{"formula": "RhAl3", "sg": "Pm-3m", "xc": "SCAN", "volume of the conventional unit cell (4 atoms) [Å³]": 56.61, "volume per atom [Å³]": 14.15}
{"formula": "C11b Cr2Al", "sg": "I4/mmm, #139", "xc": "DFT-PBEsol", "volume of the conventional unit cell [Å³]": 73.19, "number of formula units Z": 2, "volume per atom [Å³]": 12.20}